DFT results

Tl2Mn2TiTe6 (C2/m) by r2SCAN+rVV10 -> electronic density of states at the Fermi level N(E$_{F}$) 0.42 per eV per atom